monoclinic InAl2As2Bi (Pm) by r2SCAN => unit cell volume 328.4 Å³, number of atoms in the cell 12, volume per atom 27.37 Å³
tetragonal TlAlSe2 (I4/mcm) by HSE06+D3 => volume of the conventional unit cell (16 atoms) 394.6 Å³, volume per atom 24.66 Å³
trigonal Cu2ScGaO4 (P-3m1) by PBEsol => volume of the unit cell 94.33 Å³, number of atoms in the cell 8
Ti2TaTe2 (I4/mmm) by PBE => conventional cell volume 229.4 Å³, number of atoms in the cell 10
monoclinic Rb4AgFeF8 (C2/m) by SevenNet-l3i5 (machine-learned potential) (remark: not the ground state) => unit cell volume 554.4 Å³, number of atoms in the cell 28
PtNiGe (P4/nmm) by r2SCAN => unit cell volume 81.52 Å³, number of atoms in the cell 6
monoclinic Ag7Pb3 (C2/m) by SevenNet-l3i5 (machine-learned potential) => unit cell volume 433.4 Å³, number of formula units Z 2
Ba2SbBr (R-3m) by r²SCAN+rVV10 => unit cell volume (hexagonal axes, Z = 3) 498.6 Å³
tetragonal LiAuAl2S4 (I-4) by vdW-DF-cx => volume of the conventional unit cell 327.2 Å³, number of atoms in the cell 16
tetragonal Cs2CdSnO4 (I-4) by r²SCAN+rVV10 => unit cell volume 330.4 Å³, number of atoms in the cell 16
Ni3Ag5Au4In4 (P-43m) by r2SCAN => volume of the unit cell (Z = 1) 270.3 Å³
bromargyrite (AgBr) by r²SCAN+rVV10 => unit cell volume (8 atoms) 188.5 Å³, volume per atom 23.56 Å³
triclinic In2SnTe5 (P1) by HSE06 => cell volume V (8 atoms) 328.1 Å³, volume per atom 41.02 Å³
orthorhombic BN (Fmm2) by GFN1-xTB (tight binding) => conventional cell volume 74.29 Å³, number of atoms in the cell 8, volume per atom 9.286 Å³
Li2ZnGe (P63/mmc) by r2SCAN => conventional cell volume 129.4 Å³, number of formula units Z 2, volume per atom 16.17 Å³
alpha-O by rev-vdW-DF2 => unit cell volume (4 atoms) 70.31 Å³